DFT results

* Ta3NbAs4Se4 (Pm): BEEF-vdW formation energy from the elements -0.34 eV atom⁻¹
* FePdPt2 (P4/mmm, no. 123): PBEsol (remark: doubtful) average vF 2.809 10⁵ m/s, DOS spin polarization near EF -44.82 %
* Ta8CoPd3 (P4/mmm, no. 123): MACE-MPA-0 (machine-learned potential) mean atomic volume 16.8 Å³/atom
* Y2IrPdAl4 (Amm2, no. 38): r2SCAN formation energy from the elements -0.88 eV atom⁻¹
* CsMgSbTe3 (P21/m): r2SCAN+rVV10 cesium electric field gradient (Vzz) -4.03 ×10²¹ V/m², asymmetry parameter η of the Cs EFG tensor 0.57, magnitude of CQ(Cs) 0.334 MHz, highest nuclear quadrupole resonance frequency of cesium 0.069 MHz, magnesium electric field gradient (Vzz) 0.37 ×10²¹ V/m², asymmetry parameter η of the Mg EFG tensor 0.93
* BaCu4TiO(PO4)4 (P42_12, no. 90): r2SCAN and HSE06 high-frequency dielectric constant 3.15, ε0 − ε∞ 4.67, n 1.77, optical anisotropy Δn 0.007, reflectivity below the band gap 0.078, αe 32.8 Å³ per formula unit
* Mn2Pd6B (P4/mmm, no. 123): r2SCAN shear modulus G 60.3 GPa, elastic modulus 161 GPa, Poisson's ratio (μ) 0.33, ρ_calc 9.69 g/cm³, bulk modulus −V(∂P/∂V) 159 GPa, A^U 0.48
* LaYO3 (Imma, no. 74), -2% biaxial strain in the (100) plane: HSE06 maximum first-shell La–neighbour separation r_max 2.449 Å, lattice strain perpendicular to the (100) planes 1.660 %